Computed values

graphite/ML SnS contact by r2SCAN+rVV10 => unrelaxed work of adhesion 0.293 J m⁻², height of the monolayer above the substrate surface 3.46 Å, work function Φ of the contact 4.53 eV, vacuum-level shift ΔE_vac upon sheet adsorption 0.259 eV